First-principles data

r2SCAN meta-GGA run on Co2NiRh (I-4m2) finished: electrons per atom (filled shells, Co 3d) = 7.7, band centre from the Fermi level (filled shells, Co 3d) = -2.95 eV, electrons per atom (filled shells, Ni 3d) = 8.8, band centre from the Fermi level (filled shells, Ni 3d) = -2.17 eV, electrons per atom (filled shells, Rh 4d) = 8.4, band centre from the Fermi level (filled shells, Rh 4d) = -3.28 eV
r2SCAN meta-GGA run on rhombohedral Sc3Ni8In (R3m, rhombohedral) finished: electrons per atom (filled shells, In 5p) = 2.5, band centre from the Fermi level (filled shells, In 5p) = -3.84 eV
r2SCAN meta-GGA run on orthorhombic La11Ni4Al9 (Cmmm, orthorhombic) finished: electrons per atom (filled shells, La 5d) = 2.3, band centre from the Fermi level (filled shells, La 5d) = -1.94 eV, electrons per atom (filled shells, La 4f) = 0.2, band centre from the Fermi level (filled shells, La 4f) = -1.18 eV, electrons per atom (filled shells, Ni 3d) = 8.8, band centre from the Fermi level (filled shells, Ni 3d) = -1.92 eV
r2SCAN+rVV10 run on cubic Fr2Pb2O3 (I213, cubic) finished: electrons per atom (filled shells, Pb 6s) = 1.6, band centre from the valence band top (filled shells, Pb 6s) = -6.51 eV, electrons per atom (filled shells, Pb 6p) = 1.4, band centre from the valence band top (filled shells, Pb 6p) = -2.72 eV, electrons per atom (filled shells, O 2p) = 5.1, band centre from the valence band top (filled shells, O 2p) = -1.89 eV
r2SCAN+rVV10 run on fcc krypton finished: electrons per atom (filled shells, Kr 4p) = 6.0, band centre from the valence band top (filled shells, Kr 4p) = -0.66 eV
r2SCAN meta-GGA run on Ca2MnRh3As4 (P-4m2) finished: electrons per atom (filled shells, Mn 3d) = 5.6, band centre from the Fermi level (filled shells, Mn 3d) = -3.13 eV, electrons per atom (filled shells, Rh 4d) = 8.4, band centre from the Fermi level (filled shells, Rh 4d) = -2.76 eV, electrons per atom (filled shells, As 4s) = 1.7, band centre from the Fermi level (filled shells, As 4s) = -11.75 eV
r2SCAN meta-GGA run on monoclinic Sc6Sb3As2Se (C2/m, monoclinic) finished: electrons per atom (filled shells, Sc 3d) = 1.8, band centre from the Fermi level (filled shells, Sc 3d) = -2.75 eV, electrons per atom (filled shells, Sb 5s) = 1.6, band centre from the Fermi level (filled shells, Sb 5s) = -9.66 eV, electrons per atom (filled shells, Sb 5p) = 4.0, band centre from the Fermi level (filled shells, Sb 5p) = -2.75 eV
r2SCAN+U run on triclinic CrP4O11 (P-1, triclinic) finished: electrons per atom (filled shells, Cr 3d) = 4.3, band centre from the valence band top (filled shells, Cr 3d) = -1.64 eV, electrons per atom (filled shells, P 3p) = 0.8, band centre from the valence band top (filled shells, P 3p) = -7.75 eV, electrons per atom (filled shells, O 2p) = 4.5, band centre from the valence band top (filled shells, O 2p) = -6.32 eV
r2SCAN meta-GGA run on orthorhombic RhPtGe2 (Pmn21, orthorhombic) finished: electrons per atom (filled shells, Ge 4p) = 2.6, band centre from the Fermi level (filled shells, Ge 4p) = -4.23 eV
r2SCAN+rVV10 run on monoclinic Rb3KAg2As2 (Pm, monoclinic) finished: electrons per atom (filled shells, As 4s) = 1.8, band centre from the valence band top (filled shells, As 4s) = -9.45 eV, electrons per atom (filled shells, As 4p) = 4.6, band centre from the valence band top (filled shells, As 4p) = -0.96 eV
r2SCAN+rVV10 run on triclinic C14H10CuI2O5 (P-1, triclinic) finished: electrons per atom (filled shells, Cu 3d) = 9.2, band centre from the valence band top (filled shells, Cu 3d) = -2.11 eV, electrons per atom (filled shells, H 1s) = 0.6, band centre from the valence band top (filled shells, H 1s) = -5.98 eV, electrons per atom (filled shells, C 2p) = 2.7, band centre from the valence band top (filled shells, C 2p) = -4.87 eV
r2SCAN meta-GGA run on monoclinic CaAu11Sn (C2/m, monoclinic) finished: electrons per atom (filled shells, Au 5d) = 9.8, band centre from the Fermi level (filled shells, Au 5d) = -4.46 eV, electrons per atom (filled shells, Sn 5s) = 1.6, band centre from the Fermi level (filled shells, Sn 5s) = -8.21 eV, electrons per atom (filled shells, Sn 5p) = 3.1, band centre from the Fermi level (filled shells, Sn 5p) = -4.37 eV
r2SCAN meta-GGA run on orthorhombic Al2HfO5 (Cmcm, orthorhombic) finished: electrons per atom (filled shells, Al 3p) = 0.7, band centre from the valence band top (filled shells, Al 3p) = -3.43 eV, electrons per atom (filled shells, Hf 5d) = 1.7, band centre from the valence band top (filled shells, Hf 5d) = -3.19 eV, electrons per atom (filled shells, O 2p) = 5.1, band centre from the valence band top (filled shells, O 2p) = -2.24 eV
r2SCAN meta-GGA run on orthorhombic V5Fe5Si6 (Amm2, orthorhombic) finished: electrons per atom (filled shells, V 3d) = 4.0, band centre from the Fermi level (filled shells, V 3d) = -1.94 eV, electrons per atom (filled shells, Fe 3d) = 6.9, band centre from the Fermi level (filled shells, Fe 3d) = -2.80 eV, electrons per atom (filled shells, Si 3p) = 3.1, band centre from the Fermi level (filled shells, Si 3p) = -4.50 eV
r2SCAN meta-GGA run on orthorhombic V3Cr3B8 (Pmm2, orthorhombic) finished: electrons per atom (filled shells, V 3d) = 3.9, band centre from the Fermi level (filled shells, V 3d) = -3.15 eV, electrons per atom (filled shells, Cr 3d) = 5.1, band centre from the Fermi level (filled shells, Cr 3d) = -2.75 eV, electrons per atom (filled shells, B 2p) = 2.6, band centre from the Fermi level (filled shells, B 2p) = -5.60 eV
r2SCAN meta-GGA run on monoclinic Na3MgPu2S6 (C2/m, monoclinic) finished: electrons per atom (filled shells, Pu 6d) = 2.3, electrons per atom (filled shells, Pu 5f) = 5.1, band centre from the valence band top (filled shells, Pu 5f) = -1.43 eV, electrons per atom (filled shells, S 3p) = 4.8, band centre from the valence band top (filled shells, S 3p) = -2.70 eV
r2SCAN meta-GGA run on monoclinic La2Ni2Ag3 (C2/m, monoclinic) finished: electrons per atom (filled shells, La 5d) = 2.4, band centre from the Fermi level (filled shells, La 5d) = -2.31 eV, electrons per atom (filled shells, La 4f) = 0.2, band centre from the Fermi level (filled shells, La 4f) = -1.83 eV, electrons per atom (filled shells, Ni 3d) = 8.9, band centre from the Fermi level (filled shells, Ni 3d) = -1.75 eV
r2SCAN meta-GGA run on tetragonal Na5Tm4Si4O16F (I-4, tetragonal) finished: electrons per atom (filled shells, F 2p) = 5.6, band centre from the valence band top (filled shells, F 2p) = -3.31 eV
r2SCAN meta-GGA run on orthorhombic Ca2CoIr2 (Immm, orthorhombic) finished: electrons per atom (filled shells, Co 3d) = 7.7, band centre from the Fermi level (filled shells, Co 3d) = -2.61 eV, electrons per atom (filled shells, Ir 5d) = 8.3, band centre from the Fermi level (filled shells, Ir 5d) = -2.84 eV
r2SCAN+rVV10 run on triclinic C12H12Cl2CoN2 (P-1, triclinic) finished: electrons per atom (filled shells, C 2p) = 2.8, band centre from the valence band top (filled shells, C 2p) = -5.56 eV, electrons per atom (filled shells, Cl 3p) = 5.7, band centre from the valence band top (filled shells, Cl 3p) = -2.33 eV
r2SCAN meta-GGA run on orthorhombic CuMnGeS4 (Imma, orthorhombic) finished: electrons per atom (filled shells, Cu 3d) = 9.6, band centre from the Fermi level (filled shells, Cu 3d) = -2.58 eV, electrons per atom (filled shells, Mn 3d) = 5.3, band centre from the Fermi level (filled shells, Mn 3d) = -3.71 eV, electrons per atom (filled shells, Ge 4s) = 1.4, band centre from the Fermi level (filled shells, Ge 4s) = -9.63 eV
r2SCAN meta-GGA run on La5Mg4Sn (P4/mmm) finished: electrons per atom (filled shells, La 5d) = 2.6, band centre from the Fermi level (filled shells, La 5d) = -1.19 eV, electrons per atom (filled shells, La 4f) = 0.1, band centre from the Fermi level (filled shells, La 4f) = -0.74 eV, electrons per atom (filled shells, Sn 5s) = 1.4, band centre from the Fermi level (filled shells, Sn 5s) = -7.18 eV
r2SCAN+U+rVV10 run on orthorhombic Cs2RbTiBr6 (Pmmn, orthorhombic) finished: electrons per atom (filled shells, Cs 5p) = 6.0, band centre from the valence band top (filled shells, Cs 5p) = -7.85 eV, electrons per atom (filled shells, Rb 4p) = 6.0, band centre from the valence band top (filled shells, Rb 4p) = -10.29 eV, electrons per atom (filled shells, Ti 3d) = 2.4, band centre from the valence band top (filled shells, Ti 3d) = -2.19 eV
r2SCAN meta-GGA run on orthorhombic Sr6Pt11Sn12 (Ibam, orthorhombic) finished: electrons per atom (filled shells, Pt 5d) = 9.2, band centre from the Fermi level (filled shells, Pt 5d) = -3.47 eV, electrons per atom (filled shells, Sn 5s) = 1.5, band centre from the Fermi level (filled shells, Sn 5s) = -7.67 eV, electrons per atom (filled shells, Sn 5p) = 2.9, band centre from the Fermi level (filled shells, Sn 5p) = -3.25 eV